When PdSi6 (space group Cmcm) is calculated with r2SCAN meta-GGA, the volume of the unit cell is 2688 Å³ and the number of formula units Z is 20.
We ran r2SCAN meta-GGA on Ga3Rh5O12 (space group P1) and found that its unit-cell volume (20 atoms) is 198.2 Å³ and its volume per atom is 9.910 Å³.
We ran MACE-MPA-0 (machine-learned potential) on BaEuCu2Ga4 (space group Amm2) and found that its cell volume V (Z = 2) is 349.9 Å³.
We ran PET-OMat-S+D3(BJ) (machine-learned potential) on SiS2-type beryllium chloride and found that its conventional cell volume (Z = 4) is 262.5 Å³ and its volume per atom is 21.88 Å³.
We ran SevenNet-0 (machine-learned potential) on cubic Ba₂TaSnO₆ (space group Fm3̄m, #225) and found that its volume of the conventional unit cell (40 atoms) is 616.2 Å³ and its volume per atom is 15.40 Å³.
We ran EAM (force field) on Fe2CoPd2Ni (space group Amm2) and found that its unit cell volume is 152.1 Å³ and its number of formula units Z is 2.
We ran r2SCAN meta-GGA on orthorhombic MgRuSn (space group Pmmm, #47) and found that its volume of the unit cell is 61.13 Å³, its number of atoms in the cell is 3 and its volume per atom is 20.38 Å³.
When tetragonal TmAu₂ (space group I4/mmm, #139) is calculated with r2SCAN meta-GGA, the conventional cell volume (Z = 2) is 120.0 Å³ and the volume per atom is 20.00 Å³.
When trigonal PbAl₂C₂ (space group P3̄m1, #164) is calculated with DFT (PBEsol), the conventional cell volume is 70.73 Å³, the number of formula units Z is 1 and the volume per atom is 14.15 Å³.
When B20 cobalt monosilicide is calculated with DFT (PBEsol), the conventional cell volume (8 atoms) is 84.39 Å³.
We ran DFT-LDA on orthorhombic Tl₂InI₃ (space group Cmmm, #65) and found that its volume of the unit cell (Z = 2) is 398.5 Å³.
When orthorhombic Ba₃SrZr₂O₈ (space group Amm2, #38) is calculated with SevenNet-0 (machine-learned potential), the volume of the unit cell is 480.1 Å³, the number of formula units Z is 2 and the volume per atom is 17.15 Å³.
When tetragonal LaAgSb₂ (space group P4/nmm, #129) is calculated with r2SCAN0, the cell volume is 213.1 Å³ and the number of atoms in the cell is 8.
When rhombohedral zinc silicon nitride (space group R3m, #160) is calculated with r2SCAN meta-GGA, the cell volume (hexagonal axes, 12 atoms) is 125.7 Å³.
We ran r2SCAN+rVV10 on tetragonal LiAgIn₂S₄ (space group I4̄2m, #121) and found that its volume of the unit cell is 371.7 Å³ and its number of formula units Z is 2.
We ran r2SCAN+rVV10 on AgBiO2 (space group C2/m) and found that its conventional cell volume is 287.6 Å³ and its number of atoms in the cell is 16.
We ran HSE06 hybrid DFT on tetragonal La₃MnPO₃Te (space group P4/nmm, #129) and found that its cell volume V is 371.5 Å³ and its number of formula units Z is 2.
We ran r2SCAN meta-GGA on tetragonal Sr₂CdSi₂O₇ (space group P4̄2₁m, #113) and found that its unit-cell volume is 357.5 Å³ and its number of atoms in the cell is 24.
We ran DFT (PBEsol) on orthorhombic HfTa₂W₃ (space group Cmm2, #35) and found that its unit-cell volume is 204.1 Å³, its number of atoms in the cell is 12 and its volume per atom is 17.01 Å³.
We ran r2SCAN meta-GGA on orthorhombic Co₆Mg₃Al₂Si (space group Immm, #71) and found that its unit cell volume (24 atoms) is 282.9 Å³ and its volume per atom is 11.79 Å³.
When monoclinic Y₂H₂SOSe₂ (space group Pm, #6) is calculated with DFT (PBEsol), the unit cell volume (Z = 1) is 145.1 Å³.
When monoclinic Cs₄Pt₂S₂TeSe (space group Cm, #8) is calculated with PET-OMat-S+D3(BJ) (machine-learned potential), the volume of the conventional unit cell is 632.0 Å³ and the number of formula units Z is 2.
When orthorhombic ruthenium diboride (space group Pmmn, #59) is calculated with r2SCAN meta-GGA, the volume of the unit cell (Z = 2) is 53.88 Å³.
When monoclinic Au₇Ni₂In₂ (space group C2/m, #12) is calculated with DFT (PBEsol), the unit cell volume is 392.3 Å³, the number of atoms in the cell is 22 and the volume per atom is 17.83 Å³.